With r2SCAN+D3(BJ)-ATM, we obtain for C12H30I4N2 (C2/m, monoclinic) a unit cell volume of 1097 Å³ and a number of formula units Z of 2.

With SG4, we obtain for Ti3Al (Pm-3n) a unit cell volume (8 atoms) of 130.1 Å³ and a volume per atom of 16.26 Å³.

With WC, we obtain for orthorhombic palladium monogermanide a unit cell volume of 129.2 Å³, a number of formula units Z of 4 and a volume per atom of 16.15 Å³.

Calculations on NbRh2Zn (Fm-3m) with PET-OMAD-S (machine-learned potential) yield a unit cell volume of 230.4 Å³ and a number of formula units Z of 4.

Calculations on Cd2STe (P-4m2, tetragonal) with Stillinger-Weber (force field) yield a unit cell volume of 116.5 Å³, a number of formula units Z of 1 and a volume per atom of 29.13 Å³.

With r2SCAN+D3(BJ), we obtain for Sc2H2IBr3 (P3m1, trigonal) a unit cell volume (8 atoms) of 163.2 Å³.

Calculations on Ba4Hf3O10 (I4/mmm, tetragonal) with MACE-MPA-0 (machine-learned potential) yield a unit cell volume of 537.7 Å³ and a number of atoms in the cell of 34.

Calculations on K2ScMo2O8F (P42/m) with r2SCAN+U+rVV10 yield a unit cell volume of 635.9 Å³ and a number of formula units Z of 2.

With DFT (PBEsol), we obtain for FePdAs2Se2 (P21, monoclinic) a unit cell volume (Z = 2) of 200.2 Å³.

Calculations on HfWB2 (Amm2, orthorhombic) with PET-OMAD-S (machine-learned potential) yield a unit cell volume of 90.14 Å³ and a number of atoms in the cell of 8.

Calculations on K5Pb3CuI12 (Pm, monoclinic) with HSEsol yield a unit cell volume (Z = 1) of 1007 Å³ and a volume per atom of 47.95 Å³.

With vdW-DF2, we obtain for Ca2Sb (I4/mmm, tetragonal) a unit cell volume (Z = 4) of 397.3 Å³ and a volume per atom of 33.10 Å³.

With vdW-DF2, we obtain for Zr2Cu (I4/mmm) a unit cell volume of 122.4 Å³, a number of atoms in the cell of 6 and a volume per atom of 20.41 Å³.

Calculations on Sn4H6Cl10Ge4 (P-1) with rVV10 yield a unit cell volume of 575.8 Å³ and a number of atoms in the cell of 24.

Calculations on SmCoSi2 (Cmcm, orthorhombic) with r2SCAN meta-GGA yield a unit cell volume of 266.6 Å³ and a number of formula units Z of 4.

Calculations on Nd2Ti2O7 (I4/mmm) with r2SCAN meta-GGA yield a unit cell volume of 312.6 Å³ and a number of formula units Z of 2.